{"compound": "Pr12N7F2", "space_group": "C2/m", "system": "(001) surface", "method": "RPBE", "non-dissociative N2 adsorption energy with the RPBE functional [eV]": -1.22}